{"formula": "monoclinic Co3RuN", "sg": "C2, #5", "xc": "GGA-PBE", "remark": "another spin order may be lower", "total spin moment [μB/formula unit]": 3.75}
{"formula": "rhombohedral TiK2RbCl6", "sg": "R-3, #148", "xc": "HSE", "remark": "another spin order may be lower", "total spin moment [μB/formula unit]": 1.0}
{"formula": "cubic Al27Pd26", "sg": "Pm-3m, #221", "xc": "r²SCAN", "total spin moment [μB/formula unit]": 0.00}
{"formula": "tetragonal Co2PdFe", "sg": "I4/mmm, #139", "xc": "DFT-LDA", "remark": "another spin order may be lower", "total spin moment [μB/formula unit]": 6.31}
{"formula": "orthorhombic MoTiCuS4", "sg": "Imma, #74", "xc": "r²SCAN", "total spin moment [μB/formula unit]": 0.00}
{"formula": "monoclinic Sc2AgTe3", "sg": "C2/m, #12", "xc": "r²SCAN", "total spin moment [μB/formula unit]": 0.00}
{"formula": "orthorhombic MnCd3S3Se", "sg": "Amm2, #38", "xc": "TASK", "remark": "another spin order may be lower", "total spin moment [μB/formula unit]": 5.00}
{"formula": "monoclinic Cd5P2I4", "sg": "Cm, #8", "xc": "r2SCAN+rVV10", "total spin moment [μB/formula unit]": 0.00}
{"formula": "Y2AlCr2F15", "sg": "R-3c", "xc": "r²SCAN", "total spin moment [μB/formula unit]": 0.00}
{"formula": "MnFeRhGe", "sg": "F-43m", "xc": "GGA-PBEsol", "remark": "another spin order may be lower", "total spin moment [μB/formula unit]": 4.03}
{"formula": "tetragonal NiMn", "sg": "P4/mmm, #123", "xc": "PBE0", "total spin moment [μB/formula unit]": 5.0}
{"formula": "LiCu2I3", "sg": "Cmc21", "xc": "r2SCAN+rVV10", "total spin moment [μB/formula unit]": 0.00}
{"formula": "trigonal Cu6NiCo8", "sg": "P3m1, #156", "xc": "r²SCAN", "remark": "the magnetic order is undecided", "total spin moment [μB/formula unit]": 15.28}
{"formula": "monoclinic BC2N", "sg": "Cm, #8", "xc": "r²SCAN", "total spin moment [μB/formula unit]": 0.00}
{"formula": "Bf-TiB", "xc": "r²SCAN", "total spin moment [μB/formula unit]": 0.00}
{"formula": "monoclinic Ir2GeSb", "sg": "P2_1/m, #11", "xc": "r²SCAN", "total spin moment [μB/formula unit]": 0.00}
{"formula": "monoclinic VTiCrSe4", "sg": "Cm, #8", "xc": "r²SCAN", "total spin moment [μB/formula unit]": 0.00}
{"formula": "KFe2As2", "sg": "I4/mmm", "xc": "GGA-PBE", "remark": "other calculations of this phase find no net moment", "total spin moment [μB/formula unit]": 1.74}
{"formula": "TiAu3In2", "sg": "P4/mmm", "xc": "r²SCAN", "remark": "another spin order may be lower", "total spin moment [μB/formula unit]": 0.97}
{"formula": "HT-PtTiGe", "xc": "r²SCAN", "total spin moment [μB/formula unit]": 0.00}
{"formula": "tetragonal Zn11Cu2Pt7", "sg": "P4/mmm, #123", "xc": "r²SCAN", "total spin moment [μB/formula unit]": 0.00}
{"formula": "trigonal MnYCsCl6", "sg": "P-31m, #162", "xc": "BEEF-vdW", "remark": "another spin order may be lower", "total spin moment [μB/formula unit]": 5.00}
{"formula": "orthorhombic BaAg2GeTe4", "sg": "I222, #23", "xc": "r²SCAN", "total spin moment [μB/formula unit]": 0.00}
{"formula": "PdCo2Pt5Ni2", "sg": "P2/m", "xc": "GGA-PBEsol", "remark": "another spin order may be lower", "total spin moment [μB/formula unit]": 7.03}